| Compound | Symmetry | Theory | Remark | Result |
|---|---|---|---|---|
| CaSi4O9 | P-6c2 | DFT (r2SCAN) | with most of the surface rearranged | elongation of the crystal's equilibrium form 1 |
| BiIn2Te3 | Immm | r2SCAN+rVV10 | - | elongation of the crystal's equilibrium form 1.06; Wulff shape flatness 1.04; area-averaged γ of the equilibrium crystal shape (ECS) 0.385 J m-2; energy of formation of a 5 nm nanocrystal -0.214 eV/atom; sphericity Ψ of the equilibrium particle shape 0.95 |
| LiTi4O8 | Cm | DFT (r2SCAN) | - | elongation of the crystal's equilibrium form 1.19; Wulff shape flatness 1.033; area fraction of the dominant facet family in the Wulff shape 38 %; area-averaged γ of the equilibrium crystal shape (ECS) 0.83 J m-2; energy of formation of a 5 nm nanocrystal -3.094 eV/atom; sphericity Ψ of the equilibrium particle shape 0.87 |